DFT results

Nb2VTiO8 (Immm) / r2SCAN meta-GGA / mean nearest-neighbour (NN) distance of titanium for a coordination number of 6: 1.976 Å